At the DFT (r2SCAN) level, hexagonal Nb4ZrS8 (P6_3/mmc, no. 194) shows a perceptual lightness L* of 69, a CIELAB a* of -3, a CIELAB b* (+ yellow, − blue) of 4 and a C* (CIELAB color) of 5. At the r2SCAN, from the optical spectrum level, tetragonal Bi2Sm6O7 (P-4m2, no. 115) shows a plasma frequency ωp of the free electrons of 3.88 eV. At the r2SCAN with HSE06 band edges level, the Mg_{i} defect in forsterite (magnesium orthosilicate) (remark: further charges may be stable) shows a (2+/+) defect level above the top of the valence band of 5.74 eV, a (2+/+) defect level below the bottom of the conduction band of 0.96 eV, a (+/0) defect level above the top of the valence band of 6.39 eV and a (+/0) defect level below the bottom of the conduction band of 0.30 eV. According to hybrid DFT (HSE06), hole transport in orthorhombic TbLiO2 (Pnma, no. 62) has a maximum power factor divided by relaxation time at 300 K of 32 ×10¹⁰ W/(m K² s), a maximum power factor divided by relaxation time at 600 K of 42 ×10¹⁰ W/(m K² s) and a maximum power factor divided by relaxation time at 900 K of 43 ×10¹⁰ W/(m K² s). At the DFT (r2SCAN) level, tetragonal ZnHgMg2Te4 (I-42m, no. 121) shows an electron band mass of 0.14 m_e. According to DFT (r2SCAN), V2CrIr2CuAl2 (P-4m2) has a bulk modulus B of 199 GPa. At the dielectric-dependent PBE0 level, a TiO2/SiGe3 stack (remark: a learned potential made the glass; this method failed its lab check) shows a calculated insulator band gap of 4.660 eV. According to r2SCAN+rVV10, KBaI2Br (Cmcm) has a ⟨V_Bader⟩(K) of 23.2 Å^3, a ⟨V_Bader⟩(Ba) of 29.1 Å^3, a ⟨V_Bader⟩(I) of 57.6 Å^3 and a ⟨V_Bader⟩(Br) of 46.9 Å^3. At the r2SCAN+rVV10 with HSE06 band edges level, orthorhombic SrNb6O16 (010) on a cubic MnSe (100) substrate shows a VBM of SrNb6O16 relative to MnSe of -2.98 eV and a CBM of SrNb6O16 relative to MnSe of -2.04 eV. At the LDA+U level, an ultrathin sheet of trigonal Pb2FeC6N6 (P-3, no. 147) (1 layer) (remark: doubtful) shows an energy of cleavage of 0.63 J m⁻². At the r2SCAN+rVV10 with HSE06 band edges level, silver-site terbium in AgMgGaSe3 (Cm, no. 8) (under the most favorable growth conditions for the defect) (remark: further charges may be stable) shows a defect formation energy E^f for a mid-gap Fermi level of 2.26 eV. According to DFT (r2SCAN), LuBi2O4I (P4/mmm) has a phonon free energy at 50 K of 45 meV/atom, a phonon free energy at 100 K of 41 meV/atom, a phonon free energy at 200 K of 24 meV/atom, a phonon free energy at 298 K of -3 meV/atom, a phonon free energy at 600 K of -123 meV/atom and a phonon free energy at 1000 K of -341 meV/atom.